Computed values

With PBEsol, we obtain for RbCsAg₂Te₂ (P3̄m1, trigonal) a volume of the unit cell (6 atoms) of 208.4 Å³.

With HSE06, we obtain for Al₃N₂As (Cmc2₁, orthorhombic) a volume of the unit cell of 320.8 Å³ and a number of atoms in the cell of 24.